Computed values

Compound, Symmetry, Case, Theory, Remark, Result, measured
MnAu₆Ga, "C2/m, monoclinic", -, r2SCAN, -, "electrons per atom (filled shells, Ga 4p) 2.5; band centre from the Fermi level (filled shells, Ga 4p) -4.31 eV", -
interface of Ga₀.₆₈₇₅In₀.₃₁₂₅P with Ga₀.₉₃₇₅In₀.₀₆₂₅As on GaAs(001), -, -, HSE06+SOC, -, electron barrier from the first layer into the second -0.342 eV; hole barrier from the first layer into the second -0.427 eV; theoretical first layer's gap 1.960 eV; theoretical second layer's gap 1.191 eV, -
Ni₉Be₂Ge₂As₂, "Fmm2, orthorhombic", -, r2SCAN, -, bulk modulus 174 GPa, -
Y₂MgIr₄Ge₃, "P4̄m2, tetragonal", -, r2SCAN, -, field gradient Vzz (Y) 3.39 ×10²¹ V/m²; field gradient's asymmetry (Y) 0.06; field gradient Vzz (Mg) -0.59 ×10²¹ V/m²; field gradient's asymmetry (Mg) 0.00; quadrupole coupling size (Mg) 2.85 MHz; highest NQR line (Mg) 0.854 MHz, -
ScTi₁₄Re₅OsB₁₈, "Pm, monoclinic", -, r2SCAN, -, energy of formation -0.91 eV/atom, -
Ba₂CuO₂Br, "R3̄m, rhombohedral", -, r2SCAN+rVV10, -, mean Bader charge (Ba) 1.52 e; mean Bader charge (Cu) 0.42 e; mean Bader charge (O) -1.33 e; mean Bader charge (Br) -0.80 e, -
Ba₂CrUS₆, "C2/m, monoclinic", -, r2SCAN, -, "sizes of spin moments (with spin-orbit coupling, Cr) 2.67 μB; sizes of spin moments (with spin-orbit coupling, U) 1.04 μB", -
monoclinic HfO₂, "P2₁/c, monoclinic", under 6 GPa, r2SCAN, -, lowest optical phonon at the zone centre (negative if imaginary) 137.3 cm⁻¹; mean lattice thermal conductivity at 300 K 16.19 W/(m K); mean lattice thermal conductivity at 300 K with a single isotope of each element 16.27 W/(m K), "HfO2 (monoclinic, P21/c) at ambient pressure: thermal conductivity 1.14 W/(m K)"
hexagonal La₂O₂S, -, electrons in the conduction band, HSE06+SOC, -, "highest power factor over relaxation time (with a coefficient of at least 100 microvolt per K, 300 K) 9.0 ×10¹⁰ W/(m K² s)", -
Sr7CaPd2O12, R32, holes, r2SCAN+SOC, -, highest power factor over relaxation time (300 K) 6.7 ×10¹⁰ W/(m K² s); highest power factor over relaxation time (600 K) 13 ×10¹⁰ W/(m K² s); highest power factor over relaxation time (900 K) 16 ×10¹⁰ W/(m K² s), -
Cr₃GeC, "Cmcm, orthorhombic", "j: 0.57, double counting: fixed, bands: pbesol, kelvin: 600", PBEsol+DMFT at 600 K with J = 0.57 eV and a fixed double counting, -, "magnetic ions' share of the states at the poorer edge of the gap by DMFT, taken as 0 if there is no gap or a wide band sets it 0.00 %", -
gamma′-Fe₃NiN, -, gap: HSE06, "Meep, on r2SCAN", -, mask's difference in best focus between two pitches 6.3 nm; contrast of the mask's dense lines 96.2 %, -
ScInS₃, "P2₁/m, monoclinic", using the ScInSe₃ cell parameters, PBEsol, -, static permittivity 12.0, -
Sn₄As₃, "R3̄m, rhombohedral", -, r2SCAN+D3, -, energy of formation -0.08 eV/atom, -
Mg₂RuIr₅B₂, "P4/mbm, tetragonal", -, r2SCAN, -, quadrupole coupling size (Ru) 36.5 MHz; highest NQR line (Ru) 10.9 MHz; field gradient Vzz (B) 0.34 ×10²¹ V/m²; quadrupole coupling size (B) 0.339 MHz; highest NQR line (B) 0.170 MHz, -
CdI2-type VCl2, P-3m1, -, r2SCAN+U+rVV10, -, "electrons per atom (filled shells, V 3d) 3.7; band centre from the valence band top (filled shells, V 3d) -1.02 eV; electrons per atom (filled shells, Cl 3p) 5.5; band centre from the valence band top (filled shells, Cl 3p) -4.04 eV", -
orthorhombic MnFeP, -, -, r2SCAN+SOC, -, "orbital moments (spins along c, Fe) 0.021 μB", -
Zr0.5Mg0.5, P63/mmc, random alloy, r2SCAN, -, mixing energy 67.5 meV/atom; interaction parameter 0.270 eV per shared site; density 4.24 g/cm³; volume above Vegard's law -1.8 %, -
K3Ba2US6, C2/m, -, r2SCAN+rVV10 shifted to the HSE06 gap, -, onset of direct absorption at 1 per μm 3.31 eV; theoretical onset above band gap 0.51 eV; onset of direct absorption at 10 per μm 3.58 eV; direct absorption at 589 nm 0.00 per μm; efficiency of an ideal solar cell 0.5 μm thick by direct absorption 2.4 %, -
Cu₆Sn₅, "C2/c, monoclinic", -, HSEsol, -, energy of formation -0.05 eV/atom, "formation enthalpy -77.4 kJ/mol (η', 298 K)"
HfPd₆Cu, "P4/mmm, tetragonal", -, r2SCAN, -, plasma frequency 4.49 eV; rms Fermi velocity 4.15 ×10⁵ m/s; resistivity times mean free path 11.9 ×10⁻¹⁶ Ω m²; lowest plasma frequency 4.20 eV; highest plasma frequency 4.62 eV; resistivity times mean free path along best axis 11.4 ×10⁻¹⁶ Ω m², -
Ta₀.₇₆Si₀.₂₄Ox glass, -, -, r2SCAN+rVV10, a learned potential made the glass, electronic dielectric constant 3.68; static dielectric constant 14.5, -
Sr₃Ni₄Ga₄, "I4̄3m, cubic", -, r2SCAN, -, states at the Fermi level 0.48 per eV per atom, -
SrGeO3, Pm-3m, -, MS2, -, energy of formation -2.31 eV/atom, -